Calculated properties

Within r2SCAN+rVV10, AcPSe (I4mm) is found to have an energy above hull (E<sub>hull</sub>) of 10 meV per atom, an energy of cohesion of 5.13 eV atom⁻¹, a mass density of 6.85 g/cm³ and a formation energy per atom including spin-orbit coupling of -1.766 eV atom⁻¹.

Within r2SCAN+DMFT at 600 K with a fixed double counting, paramagnetic, WMn<sub>2</sub>B<sub>4</sub> (Immm) (double counting: fixed, bands: r2scan, kelvin: 600) is found to have an energy gap from paramagnetic DMFT of 0.0 eV, a long-time μ<sub>loc</sub> (DMFT) of 1.28 μB and an instantaneous local moment from dynamical mean-field theory of 2.23 μB.

Within DFT-r2SCAN, Mg<sub>4</sub>SiGeO<sub>8</sub> (P3m1) is found to have a volume per atom of 10.7 Å³/atom.

Ni<sub>8</sub>Si<sub>2</sub>As (Immm) was studied in DFT-r2SCAN, where its optical absorption per unit volume of a small spherical particle in water between 400 and 700 nm equals 22 μm²/μm³ and its optical absorption per unit volume of a small spherical particle in water between 700 and 1350 nm equals 4.3 μm²/μm³.

a (112)-oriented Sc<sub>2</sub>Mg<sub>2</sub>PdPt<sub>2</sub>Zn surface (P-4m2) (outermost layer Sc<sub>2</sub>Mg<sub>2</sub>PdPt<sub>2</sub>Zn, subsurface Sc<sub>2</sub>Mg<sub>2</sub>PdPt<sub>2</sub>Zn) was studied in DFT-r2SCAN, where its vacuum work function equals 3.85 eV.

Within PET-OMat-S (machine-learned potential), In<sub>3</sub>PAsSb (Cm) is found to have a min. optical phonon freq. at Γ (imag. as negative) of 46.80 cm-1, a directionally averaged lattice thermal conductivity κ<sub>L</sub> at 300 K of 10.72 W m-1 K-1 and a Tr(κ<sub>L</sub>)/3 at 300 K with zero isotopic mass variance of 10.75 W m-1 K-1.

Within r2SCAN+U, CH<sub>3</sub>CeO<sub>7</sub>S (P4<sub>1</sub>) is found to have a main component V<sub>zz</sub> of the EFG tensor at C of 4.44 ×10²¹ V/m², a C quadrupolar asymmetry parameter η<sub>Q</sub> of 0.55, a main component V<sub>zz</sub> of the EFG tensor at S of 0.77 ×10²¹ V/m², a S quadrupolar asymmetry parameter η<sub>Q</sub> of 0.72, a magnitude of C<sub>Q</sub>(S) of 1.30 MHz and a maximum sulfur nuclear quadrupole resonance (NQR) frequency of 0.703 MHz.

BaTe<sub>2</sub>O<sub>6</sub> (Cmcm) was studied in DFT-r2SCAN, where its electronic contribution to the dielectric constant equals 4.16, its ionic dielectric constant equals 22.8, its refr. index equals 2.04, its linear birefringence equals 0.266, its below-bandgap Fresnel reflectance equals 0.117 and its electronic dipole polarizability equals 16.2 Å³ per formula unit.